First-principles data

r2SCAN+rVV10 gives sulvanite-type copper tantalum telluride (temp. 300 K) a third-order force as a percentage of the second-order force for classical thermal displacements of 19, a 4ph percentage of the scattering rate of heat-carrying modes of 8 and a coherence contribution to lattice thermal conductivity in percent of 1. DFT (r2SCAN) predicts that tetragonal Sr₂CuRhO₆ [I4/m] (temp. 300 K) has a third-order force as a percentage of the second-order force for classical thermal displacements of 19, a 4ph percentage of the scattering rate of heat-carrying modes of 12 and a coherence contribution to lattice thermal conductivity in percent of 19. DFT (r2SCAN) gives orthorhombic Cu₂ZnSiTe₂Se₂ [Fmm2] (temp. 600 K) a third-order force as a percentage of the second-order force for classical thermal displacements of 29, a 4ph percentage of the scattering rate of heat-carrying modes of 22 and a coherence contribution to lattice thermal conductivity in percent of 6. r2SCAN+U predicts that Ba2CoSbO6 [I4/mmm] (at 300 K) has a third-order force as a percentage of the second-order force for classical thermal displacements of 16, a 4ph percentage of the scattering rate of heat-carrying modes of 10 and a coherence contribution to lattice thermal conductivity in percent of 7. DFT (r2SCAN) gives orthorhombic Ge(PO₄)F [Pnma] (temp. 600 K) a third-order force as a percentage of the second-order force for classical thermal displacements of 17, a 4ph percentage of the scattering rate of heat-carrying modes of 19 and a coherence contribution to lattice thermal conductivity in percent of 18. DFT (r2SCAN) predicts that orthorhombic BaLaON [Pca2₁] (temp. 300 K) has a third-order force as a percentage of the second-order force for classical thermal displacements of 18, a 4ph percentage of the scattering rate of heat-carrying modes of 8 and a coherence contribution to lattice thermal conductivity in percent of 5. r2SCAN+U gives Ba2FeInO5 [Imma] (at 300 K) a third-order force as a percentage of the second-order force for classical thermal displacements of 18, a 4ph percentage of the scattering rate of heat-carrying modes of 14 and a coherence contribution to lattice thermal conductivity in percent of 18. r2SCAN+U predicts that orthorhombic Na₂NiO₂ [Cmc2₁] (temp. 300 K) has a third-order force as a percentage of the second-order force for classical thermal displacements of 19, a 4ph percentage of the scattering rate of heat-carrying modes of 14 and a coherence contribution to lattice thermal conductivity in percent of 4.